| Compound | Symmetry | Theory | Result |
|---|---|---|---|
| Hg4BeSTe4 | Cm, No. 8 | r2SCAN | unit cell volume (Z = 2) 618.4 Å³ |
| CsAg2TaTe4 | Ama2, No. 40 | r²SCAN+rVV10 | cell volume V (Z = 4) 1135 Å³ |
| LaGa2N3 | P-3m1, No. 164 | PBE | volume of the unit cell 76.27 Å³; number of formula units Z 1 |
| Gd3GaS6 | P21/c, No. 14 | PBE | unit cell volume (Z = 2) 451.6 Å³; volume per atom 22.58 Å³ |
| LuH2S2Cl | P21/m | AM05 | unit-cell volume (12 atoms) 210.3 Å³; volume per atom 17.52 Å³ |
| Ga4As3Sb | P3m1, No. 156 | GFN1-xTB (tight binding) | conventional cell volume 202.3 Å³; number of formula units Z 1; volume per atom 25.28 Å³ |
| Co8Ge | I4/mmm, No. 139 | PBEsol | unit cell volume (Z = 2) 191.2 Å³ |
| LaMg2PN4 | I-42m | HSE06 | unit cell volume (16 atoms) 194.6 Å³ |